According to r2SCAN meta-GGA, the point defect $\mathrm{H_{i}}$ in LaHfO glass (atomic ratio La:Hf:O = 18.2:18.2:63.6) (site-averaged, electron reservoir at the VBM and atomic reservoir of H$_2$ molecules) (remark: the same calculation in HSE06 failed its lab check; a learned potential made the glass) has a ΔE$_f$ (charge state +1) of -2.36 eV, a ΔE$_f$ (charge state 0) of 1.43 eV and a ΔE$_f$ (charge state -1) of 3.26 eV. At the r2SCAN meta-GGA level, Co$_2$RuIr$_2$ (P$\bar{3}$m1) shows a colour parameter L* of 88, a CIELAB a* (+ red, − green) of 0.00, a CIELAB b* (+ yellow, − blue) of 1 and a C*$_{ab}$ of 1. According to HSE06 + SOC, electrons in MoSeS (P$\bar{6}$m2) has a thermopower at 900 K for a doping level of 1e+18 cm⁻³ of -494 μV/K, a thermopower at 900 K for a doping level of 1e+19 cm⁻³ of -420 μV/K, a thermopower at 900 K for a doping level of 1e+20 cm⁻³ of -225 μV/K and a thermopower at 900 K for a doping level of 1e+21 cm⁻³ of -71 μV/K. At the r2SCAN meta-GGA level, a (001)-oriented surface of RbReO$_4$ (I4$_1$/a) (top layer 2 O, then RbRe) shows an outward displacement of the outermost O atoms relative to the slab centre of -0.09 Å. At the r2SCAN meta-GGA level, TcPt$_3$O$_6$ (Cmmm) shows a crystallographic density D$_x$ of 11.43 g cm⁻³, a mean distance to the closest neighbouring atom of 2.018 Å, a lattice parameter along the a axis of 6.744 Å, a b of 9.798 Å, a lattice constant c of 3.426 Å and a mean Tc-site bond distance (CN = 8) of 2.184 Å. According to r2SCAN meta-GGA, Sc$_2$SbAs (R$\bar{3}$m) has a total magnetic moment per atom of 0.00 μB per atom. According to r2SCAN meta-GGA, a (1$\bar{1}$1)-oriented surface of Bi$_2$Mg$_{16}$Cd$_7$Te$_{23}$ (P1) has a surface energy σ of 0.46 J m-2. At the DFT (PBEsol) level, Pd$_5$SnGe$_2$ (I4/mcm) shows a heat of formation of -0.49 eV atom⁻¹. According to DFT (PBEsol), NbRh$_2$Al$_3$ (P4/mmm) has a c$_{33}$ of 249.9 GPa, a c$_{44}$ of 124.5 GPa, a Hill-averaged Poisson ratio of 0.285, an aggregate compressional wave velocity V$_P$ of 6.474 km s⁻¹, a speed of sound (shear waves, polycrystal) of 3.548 km s⁻¹ and a Debye temperature derived from elastic moduli of 486.2 K. According to DFT (PBEsol), alpha-PbO2-type SnO$_2$ (Pbcn) (shear strain of +3.6% between the [010] and [100] directions) has a lowest zone-center optical phonon frequency (negative if imaginary) of 134.4 cm-1. According to r2SCAN meta-GGA, TaNi$_{12}$Sn$_3$ (P4/mmm) has a density of states at the Fermi level of 0.22 per eV per atom. At the r2SCAN meta-GGA level, Y2ZrInO (P4/mmm) shows a C$_{11}$ of 150 GPa, a C$_{12}$ of 38.2 GPa, a C$_{13}$ of 72.2 GPa, a C$_{33}$ of 214 GPa, a C$_{44}$ of 48.6 GPa and a C$_{66}$ of 37.6 GPa. According to r2SCAN meta-GGA, BaGa$_2$B$_2$O$_7$ (Cmcm) has an a-axis thermal pressure coefficient at 300 K of 1.6 MPa/K, a b-axis thermal pressure coefficient at 300 K of 1.4 MPa/K and a temperature derivative of thermal pressure in the c direction at 300 K of 1.9 MPa/K. According to r2SCAN meta-GGA, Cu3MnSe4 (I-42m) (at 300 K) (remark: metallic, and in good metals electrons carry most of the heat; the lattice part leaves out scattering by electrons, so may be too high) has an a-axis lattice thermal conductivity of 3.9 W m⁻¹ K⁻¹, a lattice thermal conductivity along the b axis of 3.9 W m⁻¹ K⁻¹ and a lattice part of the thermal conductivity along c of 4.0 W m⁻¹ K⁻¹. At the r2SCAN+rVV10 level, WTe$_2$ (R3m) (at T = 300 K) shows a frequency at which the normalised accumulated lattice thermal conductivity reaches 50% of 47 cm-1 and a frequency at which the normalised accumulated lattice thermal conductivity reaches 90% of 86 cm-1. According to r2SCAN+rVV10, the orthorhombic Mg$_2$SiO$_4$(010)/cubic BAs(110) interface has an ideal work of separation (W$_{sep}$) of 1.36 J m-2, a closest atomic contact across the interface of 1.45 Å and an interfacial dipole energy of -1.64 eV.